Calculated properties

crystal  symmetry  system  observed  theory  result
Ga4LaSr2  Immm  -  -  r²SCAN  size of the La NMR quadrupolar coupling C_Q 11.7 MHz; highest La NQR frequency 2.50 MHz
disilver sulfide  P2_12_12  -  -  r2SCAN+rVV10  centroid of the Ag-projected phonon DOS 89 cm^-1; centroid of the S-projected phonon DOS 223 cm^-1
AlFrP2S7  C2  -  -  r2SCAN+rVV10 shifted to the HSE06 gap  refractive index (589 nm, nearly ⊥ ab plane) 2.16; n_b(589 nm) 2.27; principal refractive index at 589 nm (5° from a) 2.34
ZnPbTe2  P-4m2  -  -  r²SCAN  V/N 37.1 Å3/atom
CoTi  Pm-3m  -2.4% [111] uniaxial strain  unstrained CoTi (Pm-3m): band gap 0 eV (a metal, no gap)  HSE06  computed bandgap 0.00 eV
Al4ZnBa3  P6_3mc  -  -  r²SCAN  incompressibility 34 GPa
PdK2P2  Cmcm  -  -  r2SCAN+rVV10  phonon cut-off frequency ν_max 505 cm^-1; mean vibrational frequency 167 cm^-1; θ_D (from mean phonon frequency) 320 K; widest phononic band gap 158 cm^-1; ZPVE 31.0 meV per atom; c_V(298 K) 0.471 kJ/(kg K)
CoRu2Sc3  Cmmm  -  -  HSE06  density of electronic states g(E) within roughly 0.4 eV on either side of the Fermi level 0.438 states/eV per atom